First-principles data

We ran r²SCAN+rVV10 on HgGdFrSe3 [#63] and found that its electric field gradient V_zz at Fr is 14.0 ×10²¹ V/m², its η_Q(Fr) is 0.09, its electric field gradient V_zz at Gd is 6.99 ×10²¹ V/m², its η_Q(Gd) is 0.19, its absolute value of the nuclear quadrupole coupling constant of gadolinium is 215 MHz and its highest nuclear quadrupole resonance frequency of gadolinium is 108 MHz.
We ran r²SCAN+rVV10 on MnOSe [#62] and found that its electric field gradient V_zz at Mn is -1.31 ×10²¹ V/m², its η_Q(Mn) is 0.86, its absolute value of the nuclear quadrupole coupling constant of manganese is 10.5 MHz, its highest nuclear quadrupole resonance frequency of manganese is 2.83 MHz, its electric field gradient V_zz at O is -3.23 ×10²¹ V/m² and its η_Q(O) is 0.16.
When LiNa3At4 [#65] is calculated with r²SCAN+rVV10, the electric field gradient V_zz at Li is 0.00 ×10²¹ V/m².
When ScMn2Si2 [I4/mmm] is calculated with r2SCAN, the electric field gradient V_zz at Sc is -1.81 ×10²¹ V/m², the η_Q(Sc) is 0.00, the absolute value of the nuclear quadrupole coupling constant of scandium is 9.61 MHz, the highest nuclear quadrupole resonance frequency of scandium is 2.06 MHz, the electric field gradient V_zz at Mn is 2.27 ×10²¹ V/m² and the η_Q(Mn) is 0.00.
When VPt6In [P4/mmm] is calculated with r2SCAN, the electric field gradient V_zz at V is -3.31 ×10²¹ V/m², the η_Q(V) is 0.00, the absolute value of the nuclear quadrupole coupling constant of vanadium is 4.16 MHz, the highest nuclear quadrupole resonance frequency of vanadium is 0.891 MHz, the electric field gradient V_zz at In is 2.47 ×10²¹ V/m² and the η_Q(In) is 0.00.
When Ag2Mg2Ca [#139] is calculated with r2SCAN, the electric field gradient V_zz at Ca is 1.29 ×10²¹ V/m², the η_Q(Ca) is 0.00, the absolute value of the nuclear quadrupole coupling constant of calcium is 1.27 MHz, the highest nuclear quadrupole resonance frequency of calcium is 0.273 MHz, the electric field gradient V_zz at Mg is -0.04 ×10²¹ V/m² and the η_Q(Mg) is 0.00.
We ran r²SCAN+U on Mo3TlFr2F12 [#166] and found that its electric field gradient V_zz at Fr is -9.03 ×10²¹ V/m², its η_Q(Fr) is 0.07, its electric field gradient V_zz at Tl is 8.29 ×10²¹ V/m², its η_Q(Tl) is 0.01, its electric field gradient V_zz at Mo is -11.0 ×10²¹ V/m² and its η_Q(Mo) is 0.21.
We ran r2SCAN on Ag2EuBaSe2F2 [#99] and found that its electric field gradient V_zz at Eu is 8.15 ×10²¹ V/m², its η_Q(Eu) is 0.00, its absolute value of the nuclear quadrupole coupling constant of europium is 178 MHz, its highest nuclear quadrupole resonance frequency of europium is 53.4 MHz, its electric field gradient V_zz at F is -1.49 ×10²¹ V/m² and its η_Q(F) is 0.72.
When Ba2SrRhO6 [C2/m] is calculated with r2SCAN, the electric field gradient V_zz at Ba is -3.93 ×10²¹ V/m², the η_Q(Ba) is 0.90, the absolute value of the nuclear quadrupole coupling constant of barium is 22.4 MHz, the highest nuclear quadrupole resonance frequency of barium is 12.6 MHz, the electric field gradient V_zz at Sr is -2.01 ×10²¹ V/m² and the η_Q(Sr) is 0.57.
We ran r2SCAN on FeCo3S4 [#215] and found that its electric field gradient V_zz at Co is -0.78 ×10²¹ V/m², its η_Q(Co) is 0.00, its absolute value of the nuclear quadrupole coupling constant of cobalt is 7.91 MHz, its highest nuclear quadrupole resonance frequency of cobalt is 1.69 MHz, its electric field gradient V_zz at Fe is 0.00 ×10²¹ V/m² and its electric field gradient V_zz at S is -0.08 ×10²¹ V/m².
When NbNa2FrSe4 [#121] is calculated with r²SCAN+rVV10, the electric field gradient V_zz at Fr is -5.30 ×10²¹ V/m², the η_Q(Fr) is 0.00, the electric field gradient V_zz at Na is 1.18 ×10²¹ V/m², the η_Q(Na) is 0.00, the absolute value of the nuclear quadrupole coupling constant of sodium is 2.96 MHz and the highest nuclear quadrupole resonance frequency of sodium is 1.48 MHz.
We ran r2SCAN on IrRh4Ca2B4 [#69] and found that its electric field gradient V_zz at Ca is 2.83 ×10²¹ V/m², its η_Q(Ca) is 0.84, its absolute value of the nuclear quadrupole coupling constant of calcium is 2.79 MHz, its highest nuclear quadrupole resonance frequency of calcium is 0.553 MHz and its η_Q(B) is 0.98.
We ran r²SCAN+rVV10 on CuIrSrBa [#160] and found that its electric field gradient V_zz at Ba is -6.99 ×10²¹ V/m², its η_Q(Ba) is 0.00, its absolute value of the nuclear quadrupole coupling constant of barium is 39.9 MHz, its highest nuclear quadrupole resonance frequency of barium is 20.0 MHz, its electric field gradient V_zz at Sr is -1.16 ×10²¹ V/m² and its η_Q(Sr) is 0.00.
We ran r²SCAN+rVV10 on AuCs8I4Cl3 [#166] and found that its electric field gradient V_zz at Cl is -0.48 ×10²¹ V/m², its η_Q(Cl) is 0.37, its absolute value of the nuclear quadrupole coupling constant of chlorine is 0.946 MHz and its highest nuclear quadrupole resonance frequency of chlorine is 0.484 MHz.
We ran r2SCAN on Rh3CoTi4 [#123] and found that its electric field gradient V_zz at Co is 2.13 ×10²¹ V/m², its η_Q(Co) is 0.00, its absolute value of the nuclear quadrupole coupling constant of cobalt is 21.6 MHz and its highest nuclear quadrupole resonance frequency of cobalt is 4.63 MHz.
We ran r2SCAN on TiGaCsO4 [#8] and found that its electric field gradient V_zz at Ga is -3.39 ×10²¹ V/m², its η_Q(Ga) is 0.47, its absolute value of the nuclear quadrupole coupling constant of gallium is 14.0 MHz, its highest nuclear quadrupole resonance frequency of gallium is 7.26 MHz, its electric field gradient V_zz at Ti is 2.34 ×10²¹ V/m² and its η_Q(Ti) is 0.32.
When CuTe2Cl [P21/c] is calculated with r²SCAN+rVV10, the electric field gradient V_zz at Cu is 2.97 ×10²¹ V/m², the η_Q(Cu) is 0.21, the absolute value of the nuclear quadrupole coupling constant of copper is 15.8 MHz, the highest nuclear quadrupole resonance frequency of copper is 7.97 MHz, the electric field gradient V_zz at Cl is 6.09 ×10²¹ V/m² and the η_Q(Cl) is 0.93.
We ran r2SCAN on pyrochlore Sn2Lu2O7 and found that its electric field gradient V_zz at Lu is -20.3 ×10²¹ V/m², its η_Q(Lu) is 0.00, its absolute value of the nuclear quadrupole coupling constant of lutetium is 1712 MHz, its highest nuclear quadrupole resonance frequency of lutetium is 367 MHz, its electric field gradient V_zz at Sn is 10.8 ×10²¹ V/m² and its η_Q(Sn) is 0.00.
When NaBiMoO8S [#82] is calculated with r2SCAN, the electric field gradient V_zz at S is 0.80 ×10²¹ V/m², the η_Q(S) is 0.00, the absolute value of the nuclear quadrupole coupling constant of sulfur is 1.35 MHz and the highest nuclear quadrupole resonance frequency of sulfur is 0.673 MHz.
When Mn5Ge3B [#193] is calculated with r2SCAN, the electric field gradient V_zz at Ge is -9.32 ×10²¹ V/m², the η_Q(Ge) is 0.81, the absolute value of the nuclear quadrupole coupling constant of germanium is 44.2 MHz, the highest nuclear quadrupole resonance frequency of germanium is 6.96 MHz, the electric field gradient V_zz at B is 0.40 ×10²¹ V/m² and the η_Q(B) is 0.00.
We ran r²SCAN+rVV10 on KSe3 [#5] and found that its electric field gradient V_zz at K is -1.36 ×10²¹ V/m², its η_Q(K) is 0.50, its absolute value of the nuclear quadrupole coupling constant of potassium is 1.99 MHz and its highest nuclear quadrupole resonance frequency of potassium is 1.03 MHz.
When CuMn2Hf3 [#123] is calculated with r2SCAN, the electric field gradient V_zz at Mn is -0.20 ×10²¹ V/m², the η_Q(Mn) is 0.00, the absolute value of the nuclear quadrupole coupling constant of manganese is 1.59 MHz, the highest nuclear quadrupole resonance frequency of manganese is 0.476 MHz, the electric field gradient V_zz at Cu is -1.24 ×10²¹ V/m² and the η_Q(Cu) is 0.00.
We ran r²SCAN+rVV10 on La6P2N [#14] and found that its electric field gradient V_zz at P is -1.82 ×10²¹ V/m².
We ran r2SCAN on RuCo2Mn [#123] and found that its electric field gradient V_zz at Mn is 2.37 ×10²¹ V/m², its η_Q(Mn) is 0.00, its absolute value of the nuclear quadrupole coupling constant of manganese is 18.9 MHz, its highest nuclear quadrupole resonance frequency of manganese is 5.66 MHz, its electric field gradient V_zz at Co is 1.21 ×10²¹ V/m² and its η_Q(Co) is 0.77.